- Au3 F12 Y1 (R-3c): DFT-HSE06 computed min. direct gap 4.30 eV, computed band-gap energy (incl. SOC) 4.20 eV, computed direct gap E_g,dir with spin-orbit coupling included 4.20 eV
- O6 Ru1 Sb1 Sn1 (P4_2nm): DFT-r2SCAN computed min. direct gap 0.38 eV, computed band-gap energy (incl. SOC) 0.37 eV
- As2 Co1 Fe2 P4 (P-1): DFT-HSE06 computed min. direct gap 1.56 eV
- B6 Ba2 H4 O13 (P2_1): r²SCANh computed min. direct gap 6.98 eV
- Cm2PoS2 (P-3m1): DFT-HSE06 computed min. direct gap 2.85 eV, computed band-gap energy (incl. SOC) 1.74 eV
- Cu1 O8 Ta3 (P2_1/c): HSEsol computed min. direct gap 2.48 eV, computed band-gap energy (incl. SOC) 2.36 eV, ρ_calc 8.86 g/cm3, E_compound − E_competing phases 30 meV per atom
- Bi2 Np1 Rb2 S6 (C2/m): DFT-HSE06 computed min. direct gap 2.34 eV
- Li2 Pa1 S3 (C2/m): DFT-HSE06 computed min. direct gap 1.93 eV